{"compound": "ZnBeSe2", "space_group": "I-42d", "system": "F on Se's site", "method": "r2SCAN with HSE06 band edges", "zero phonon line (electron capture at charge 0) [eV]": 1.96, "relaxation energy (electron capture at charge 0) [eV]": 1.17, "mean phonon energy (electron capture at charge 0) [meV]": 20, "lower bound on the Huang Rhys factor (electron capture at charge 0)": 58.2, "classical barrier to nonradiative capture (electron capture at charge 0) [eV]": 0.13, "emission peak if radiative (electron capture at charge 0) [eV]": 0.78}
{"compound": "zinc-blende InAs", "space_group": "F-43m", "system": "Cr on In's site", "method": "r2SCAN+rVV10 with HSE06 band edges", "zero phonon line (electron capture at charge +1) [eV]": 0.27, "relaxation energy (electron capture at charge +1) [eV]": 0.17, "mean phonon energy (electron capture at charge +1) [meV]": 19, "lower bound on the Huang Rhys factor (electron capture at charge +1)": 8.9, "classical barrier to nonradiative capture (electron capture at charge +1) [eV]": 0.02}